DFT results

| Compound | Space group | Method | Result |
|---|---|---|---|
| rhombohedral CoFe | R-3m | DFT-PBEsol | cell volume V (hexagonal axes) 123.7 Å³; number of atoms in the cell 12 |
| rhombohedral YAlO3 | R-3c | SevenNet-0 (machine-learned potential) | cell volume V (hexagonal axes) 312.3 Å³; number of formula units Z 6 |
| skutterudite IrSb3 | - | PET-OMat-S (machine-learned potential) | cell volume V 829.4 Å³; number of atoms in the cell 32 |
| tetragonal ZnIn2O2F4 | P42/mnm | r2SCAN+rVV10 | cell volume V (Z = 2) 228.4 Å³; volume per atom 12.69 Å³ |
| rhombohedral Sr3Bi2O6 | R-3 | DFT-r2SCAN | cell volume V (hexagonal axes, Z = 3) 603.6 Å³ |
| tetragonal spinel LiZnNbO4 | P4322 | BLYP | cell volume V 328.4 Å³; number of atoms in the cell 28 |
| cubic TaFeIrAl | F-43m | revTPSS | cell volume V 224.0 Å³; number of formula units Z 4 |
| monoclinic Li3Ba2TaN4 | C2/c | DFT-r2SCAN | cell volume V 617.0 Å³; number of atoms in the cell 40 |
| triclinic Hg3Sb2Cl2 | P-1 | HSE06+D3(BJ) | cell volume V 220.0 Å³; number of atoms in the cell 7; volume per atom 31.44 Å³ |
| orthorhombic LiAlO2 | Pmmn | DFT-r2SCAN | cell volume V (Z = 2) 64.00 Å³ |
| orthorhombic TiVCr2N4 | Pmm2 | PET-OMat-S (machine-learned potential) | cell volume V (8 atoms) 70.95 Å³ |
| Ga3Al2N5 | R3m | PET-OMat-S (machine-learned potential) | cell volume V (hexagonal axes) 339.1 Å³; number of formula units Z 3 |
| trigonal Ag5CuSn6 | P-3m1 | PET-OMat-S (machine-learned potential) | cell volume V (Z = 1) 281.0 Å³ |
| half-Heusler HfPtGe | F-43m | DFT-PBE | cell volume V (12 atoms) 235.0 Å³ |
| triclinic Al2TiO5 | P-1 | r2SCAN+rVV10 | cell volume V (16 atoms) 148.3 Å³; volume per atom 9.270 Å³ |
| orthorhombic Ru7Pt | Fmm2 | GFN1-xTB (tight binding) | cell volume V (32 atoms) 464.9 Å³ |